wurtzite GaN (P63mc), interstitial W by HSE06 hybrid DFT (remark: further charges may be stable) => transition level ε(2+/+) measured from the VBM 2.79 eV, transition level ε(2+/+) measured down from the CBM 0.41 eV
ZnAg$_2$SiTe$_4$ (I-4, #82), point defect F$_{\mathrm{Te}}$ by HSE06 hybrid DFT => transition level ε(+/-) measured from the VBM 1.29 eV, transition level ε(+/-) measured down from the CBM 0.27 eV
Aurivillius-phase calcium bismuth tantalate (Cmc2$_1$, #36), point defect Va$_{\mathrm{Ta}}$ by HSE06 hybrid DFT => transition level ε(3+/2+) measured from the VBM 0.65 eV, transition level ε(3+/2+) measured down from the CBM 3.60 eV, transition level ε(0/-) measured from the VBM 1.33 eV, transition level ε(0/-) measured down from the CBM 2.92 eV, transition level ε(-/2-) measured from the VBM 1.61 eV, transition level ε(-/2-) measured down from the CBM 2.64 eV
pretulite (scandium phosphate), point defect Al$_{\mathrm{Sc}}$ by r2SCAN with HSE06 band edges (remark: further charges may be stable) => transition level ε(+/0) measured from the VBM 0.77 eV, transition level ε(+/0) measured down from the CBM 5.93 eV
m-hafnia, nearest-neighbor Lu$_{\mathrm{Hf}}$–Lu$_{\mathrm{Hf}}$ pair by HSE06 hybrid DFT (remark: the host may rearrange around Lu_Hf–Lu_Hf(+1); a lower state of Lu_Hf–Lu_Hf(+1) may be missing; the host may rearrange around Lu_Hf–Lu_Hf(0)) => transition level ε(+/0) measured from the VBM 0.45 eV, transition level ε(+/0) measured down from the CBM 5.24 eV
zinc tetraphosphide (P4$_1$2$_1$2, #92), point defect H$_{\mathrm{i}}$ by HSE06 hybrid DFT => transition level ε(+/-) measured from the VBM 1.08 eV, transition level ε(+/-) measured down from the CBM 0.48 eV
sulvanite-type Cu3TaS4 (P-43m), Mg on Cu's site by HSE06 hybrid DFT (remark: further charges may be stable) => transition level ε(+/0) measured from the VBM 2.22 eV, transition level ε(+/0) measured down from the CBM 0.70 eV
rubidium tungstate (C2/m, #12), point defect Va$_{\mathrm{O}}$, lattice site 4i, frac. coords [0.17, 0, 0.63] by r2SCAN with HSE06 band edges => transition level ε(2+/0) measured from the VBM 3.04 eV, transition level ε(2+/0) measured down from the CBM 3.13 eV
monoclinic ScSr$_2$SbO$_6$, point defect Va$_{\mathrm{Sb}}$ by DD-RSH-CAM (remark: further charges may be stable) => transition level ε(3+/-) measured from the VBM 2.87 eV, transition level ε(3+/-) measured down from the CBM 4.46 eV
Sr$_2$BN$_2$F (Pnma, #62), point defect F$_{\mathrm{N}}$, multiplicity 4, Wyckoff letter c, fractional position 0.32, 0.25, 0.73 by DD-RSH-CAM (remark: further charges may be stable) => transition level ε(2+/0) measured from the VBM 1.72 eV, transition level ε(2+/0) measured down from the CBM 3.29 eV
Cd2(SO4)(OH)2 (C2/c), Cd vacancy by HSE06 hybrid DFT => transition level ε(2+/+) measured from the VBM 0.38 eV, transition level ε(2+/+) measured down from the CBM 4.20 eV
SrCa5S6 (C2/m), interstitial S by HSE06 hybrid DFT => transition level ε(+/0) measured from the VBM 0.35 eV, transition level ε(+/0) measured down from the CBM 3.08 eV
bromellite (beryllium oxide), nearest-neighbor B$_{\mathrm{Be}}$–H$_{\mathrm{i}}$ pair by r2SCAN meta-GGA => transition level ε(2+/0) measured from the VBM 3.65 eV, transition level ε(0/2-) measured from the VBM 6.82 eV
CaIn2O4 (Fd-3m), Ca vacancy by r2SCAN with HSE06 band edges => transition level ε(-/2-) measured from the VBM 1.94 eV, transition level ε(-/2-) measured down from the CBM 1.62 eV
Si2SeS3 (Cm), Al on Si's site by DD-RSH-CAM (remark: further charges may be stable) => transition level ε(0/-) measured from the VBM 1.23 eV, transition level ε(0/-) measured down from the CBM 3.23 eV
Gd2S3-type yttria, point defect F$_{\mathrm{O}}$, multiplicity 4, Wyckoff letter c, fractional position 0.03, 0.25, 0.39 by HSE06 hybrid DFT => transition level ε(+/0) measured from the VBM 4.26 eV, transition level ε(+/0) measured down from the CBM 0.02 eV